{"compound": "CrSnRuO6", "space_group": "P4_2nm", "method": "r2SCAN+U", "298 K rms displacement ⟨u_c²⟩^(1/2) of oxygen atoms [Å]": 0.062, "298 K rms displacement ⟨u_⊥c²⟩^(1/2) of oxygen atoms [Å]": 0.075}